First-principles data

## NaLiTi2H2F12 in P1
r2SCAN0 results
calculated band gap: 7.97 eV

## Cu$_{2}$PSe$_{4}$ in #121, (101)-oriented surface, film 9.7 angstroms in thickness
optB86b-vdW results
remark: doubtful: it includes the strain energy of another functional's geometry
surface energy: 0.40 J/m2

## Sr$_{3}$WO$_{6}$ in #14, O monovacancy (VO)
HSE06 results
remark: further charges may be stable; From another starting structure this defect rearranged the whole cell, so a lower form exists, its energies are upper limits, and its levels may be wrong
transition level above valence band (+2/+1): 3.58 eV
transition level below conduction band (+2/+1): 0.94 eV
transition level above valence band (+1/0): 4.09 eV

## Fe$_{5}$CoPd$_{6}$ in #71
PBEsol results
magnetic moment: 1.54 μB/atom

## MoNiGe in #62
r2SCAN results
states at the Fermi level per eV per atom of its element (Mo 4d): 0.88
states at the Fermi level per eV per atom of its element (Ni 3d): 0.39
states at the Fermi level per eV per atom of its element (Ge 4s): 0.012
states at the Fermi level per eV per atom of its element (Ge 4p): 0.080

## In(101)/AlF$_{3}$(01$\bar{1}$2) stack
r2SCAN+rVV10 results
remark: this method failed a lab check: a work of adhesion's change between two substrates
work of separation: 0.250 J/m²
work of adhesion (at most twice the metal's surface energy): 0.246 J/m²
contact angle: 122 degrees

## BiGa$_{2}$Al(BO$_{3}$)$_{4}$ in #5
r2SCAN results
powder d: 2.43 pm/V
largest d with pump and harmonic polarised alike: 3.53 pm/V
Miller ratio: 0.134 pm/V

## chalcopyrite InAlAs$_{2}$ in #122
r2SCAN + SOC results
undoped conductivity over relaxation time (900 K): 0.0017 ×10¹⁸ per Ω m s

## BaSr2MgO in P4/mmm
r2SCAN results
formation energy: -1.15 eV/atom

## PdIn$_{2}$Sn$_{2}$ in #141
r2SCAN results
unscreened plasma energy of free electrons: 5.71 eV
least unscreened plasma energy over polarisations: 4.83 eV
lowest plasmon: 11.94 eV
plasmonic quality −ε1/ε2 at 633 nm: 0.70
sunlight absorbed by an opaque piece: 23 %
daylight through a 10 nm film: 15 %

## MgMn$_{2}$(BO$_{3}$)$_{2}$ in #148
r2SCAN+U results
rms displacement along one axis at 0 K (Mg): 0.050 Å
rms displacement along one axis at 0 K (Mn): 0.045 Å
rms displacement along one axis at 0 K (B): 0.052 Å
rms displacement along one axis at 0 K (O): 0.056 Å

## YScS$_{2}$ in #166
r2SCAN results
shear modulus: 53 GPa
Young's modulus: 135 GPa